First-principles data

Calculations on InSe(0001) [P6₃/mmc] covered by Rb₂Se₃(110) with r2SCAN+rVV10 with HSE06 band edges yield a valence band discontinuity ΔEv (positive if higher in Rb₂Se₃) of 0.82 eV and a conduction band discontinuity ΔEc (positive if higher in Rb₂Se₃) of 1.24 eV.

Calculations on R-3m GeSb2Te4(0001) on F-43m AlP(110) with r2SCAN+rVV10 with HSE06 band edges yield a valence band discontinuity ΔEv (positive if higher in GeSb₂Te₄) of 0.973 eV and a conduction band discontinuity ΔEc (positive if higher in GeSb₂Te₄) of -1.06 eV.

Calculations on RbLuO₂(101̄4) covered by MoSe₂(0001), coincidence cell 2 with r2SCAN+rVV10 with HSE06 band edges yield a valence band discontinuity ΔEv (positive if higher in MoSe₂) of -0.105 eV and a conduction band discontinuity ΔEc (positive if higher in MoSe₂) of -3.87 eV.

Calculations on TlCl(110) covered by HfO₂(010) [Pbca] with r2SCAN+rVV10 with HSE06 band edges yield a valence band discontinuity ΔEv (positive if higher in HfO₂) of -1.62 eV and a conduction band discontinuity ΔEc (positive if higher in HfO₂) of 2.13 eV.